When CaY4ReIr2AlH24 [P3m1, trigonal] is calculated with r2SCAN, the net spin moment is 0.00 μB per atom.

When Rb3Sc2NpS6 [C2/m, monoclinic] is calculated with r2SCAN+rVV10, the E_above_hull is 14 meV atom⁻¹, the cohesive energy (E_coh) is 4.83 eV atom⁻¹, the ρ is 4.20 g/cm^3 and the formation energy E_f calculated with spin–orbit coupling (SOC) is -1.962 eV atom⁻¹.

We ran r2SCAN + spin-orbit coupling on Fe6CN [R-3, rhombohedral] and found that its μ_orb of N (spins ∥ c) is -0.003 μB and its μ_orb of N (spins ∥ a) is -0.003 μB.

When Al2Se3 [Imm2, orthorhombic] (T = 600 K) is calculated with r2SCAN+rVV10, the median MFP of heat-carrying phonons is 21 nm, the median velocity of the phonons responsible for heat conduction is 2.2 km s⁻¹ and the median τ_ph (heat carriers) is 9.4 ps.

When the (11-1) facet of Tl2CS3 [C2/c, monoclinic] (S-terminated, with TlS beneath) is calculated with r2SCAN+rVV10, the azimuthally averaged tensile surface stress is 0.2 N/m.

We ran r2SCAN on AgCu2F6 [C2/m, monoclinic] and found that its volume dependence of the magnetic moment, ∂ln m/∂ln V is 0.02 and its bulk modulus of elasticity is 61.5 GPa.

We ran r2SCAN+U on Ag2NiF4 [Pbam] and found that its average frequency weighted by the Ag partial VDOS is 87 cm-1, its average frequency weighted by the Ni partial VDOS is 234 cm-1 and its average frequency weighted by the F partial VDOS is 270 cm-1.

We ran r2SCAN on LaSc5Ru6 [Immm, orthorhombic] and found that its volume-normalised absorption cross-section of a small spherical particle in water over 400–700 nm is 15 μm²/μm³ and its volume-normalised absorption cross-section of a small spherical particle in water over 700–1350 nm is 6.2 μm²/μm³.